Simulation summary

YIn5N6 [C2/m]
functional: PET-OMat-S (machine-learned potential)
unit cell volume: 320.5 Å³
number of formula units Z: 2
volume per atom: 13.35 Å³

Fe₅Ga₃Ge₂ [Cmcm, #63]
functional: r2SCAN meta-GGA
conventional cell volume (40 atoms): 550.8 Å³
volume per atom: 13.77 Å³

Ca₂SeF₂ [I4/mmm, #139]
functional: PET-MAD-S 1.6+D3(BJ) (machine-learned potential)
conventional cell volume (Z = 2): 173.7 Å³

thortveitite-type In2Ge2O7 [C2/m]
functional: DFT (PBE)
unit cell volume: 296.8 Å³
number of atoms in the cell: 22
volume per atom: 13.49 Å³

YBi₁₅O₂₄ [Pm, #6]
functional: r2SCAN meta-GGA
volume of the conventional unit cell: 682.0 Å³
number of atoms in the cell: 40

CaPb2O5 [C2/c]
functional: HSE06 hybrid DFT
cell volume V: 496.7 Å³
number of formula units Z: 4
volume per atom: 15.52 Å³

Ca₂Zr₂N₅ [P4/mmm, #123]
functional: SG4
cell volume V: 135.2 Å³
number of atoms in the cell: 9

BiSbTe₃ [R3m, #160]
functional: PBE+D3(BJ)
cell volume (hexagonal axes, Z = 3): 484.9 Å³

MgZrIrCo [F4̄3m, #216]
functional: HISS
unit cell volume (Z = 4): 243.4 Å³

Pb2Sn2S3Te [Pmm2]
functional: DFT (PBEsol)
volume of the unit cell (8 atoms): 214.3 Å³
volume per atom: 26.79 Å³

HfMg [P4/nmm]
functional: AM05
unit-cell volume: 87.92 Å³
number of formula units Z: 2

Sc₆FeRu₅ [Immm, #71]
functional: r2SCAN meta-GGA
unit cell volume (24 atoms): 394.6 Å³

CsCl-type LaCd
functional: optB88-vdW
cell volume (Z = 1): 60.09 Å³

ZrTi₂O [Cmmm, #65]
functional: OFR2
cell volume V (8 atoms): 116.8 Å³
volume per atom: 14.60 Å³

post-perovskite MgGeO₃ [Cmcm, #63]
functional: r2SCAN+D3(BJ)
unit-cell volume: 179.9 Å³
number of formula units Z: 4

Ba₄CuO₆ [I4/mmm, #139]
functional: r2SCAN meta-GGA
unit-cell volume (Z = 2): 378.2 Å³

Rb₂Li₂SSe [P4mm, #99]
functional: CAM-B3LYP
volume of the unit cell: 150.4 Å³
number of formula units Z: 1

NaCa [P4/mmm, #123]
functional: r2SCAN meta-GGA
cell volume (Z = 1): 80.40 Å³
volume per atom: 40.20 Å³

CaMnCr2O6 [Amm2]
functional: r2SCAN+U
unit cell volume (Z = 4): 485.2 Å³
volume per atom: 12.13 Å³

HfMoO₅ [Pm, #6]
functional: r2SCAN meta-GGA
unit cell volume: 94.43 Å³
number of atoms in the cell: 7
volume per atom: 13.49 Å³

Pt₃TeS₂Se₃ [Cm, #8]
functional: HSE06+D3(BJ)
volume of the conventional unit cell (Z = 2): 343.7 Å³

Ba₂SrTi₃O₉ [P4mm, #99]
functional: MACE-MPA-0 (machine-learned potential)
volume of the conventional unit cell: 195.7 Å³
number of atoms in the cell: 15
volume per atom: 13.05 Å³

MnPt₆Si [P4/mmm, #123]
functional: MACE-MPA-0 (machine-learned potential)
remark: not the ground state
volume of the unit cell (8 atoms): 120.3 Å³

Pt9Ag2Au4 [P-1]
functional: DFT (PBEsol)
cell volume V: 234.6 Å³
number of formula units Z: 1